When Ru$_6$Co$_6$CuNi$_3$ (space group Fmm2, orthorhombic) is calculated with PBEsol (remark: another spin order may be lower), the net magnetic moment is 9.79 μB per formula unit.

When La$_3$Mg$_4$Sb$_5$O$_{21}$ (space group P1, triclinic) is calculated with r2SCAN+U, the total magnetic moment per formula unit is 0.00 μB.

When Fe$_3$Mn$_3$Pt$_2$Ni$_2$ (space group Pm, monoclinic) is calculated with PBEsol (remark: another spin order may be lower), the magnetic moment is 15.97 μB per formula unit.

We ran r2SCAN+U on Cs$_2$NaCrF$_6$ (space group Fm$\bar{3}$m, cubic) (remark: the magnetic order is undecided) and found that its net magnetic moment is 3.0 μB/formula unit.